First-principles data

r2SCAN+rVV10 with HSE06 band edges predicts that Sn(101) [I4$_{1}$/amd] on a K$_{3}$As(0001) [P6$_{3}$/mmc] substrate, lattice match 2 (remark: this method failed a lab check: a barrier's change between two metals on one substrate) has a Schottky barrier Φ$_{n}$ of -0.261 eV and a Schottky barrier Φ$_{p}$ of 0.990 eV.

r2SCAN with HSE06 band edges gives a Sc$_{3}$CoC$_{4}$/Si(110) Schottky junction (remark: this method failed its lab check) a Schottky barrier Φ$_{n}$ of 0.41 eV and a Schottky barrier Φ$_{p}$ of 0.71 eV.

r2SCAN with HSE06 band edges gives a Ti$_{5}$Si$_{3}$/InP(110) Schottky junction (remark: this method failed a lab check: a barrier's change between two contacts on one III–V crystal; this method failed a lab check: a barrier's change between two nitrides or other such compounds on Si or Ge) a Schottky barrier Φ$_{n}$ of 0.19 eV and a Schottky barrier Φ$_{p}$ of 1.14 eV.

r2SCAN with HSE06 band edges gives a Ti$_{3}$Cu$_{4}$/InAlP$_{2}$(001) Schottky junction (remark: this method failed its lab check) a Schottky barrier Φ$_{n}$ of 0.95 eV and a Schottky barrier Φ$_{p}$ of 1.29 eV.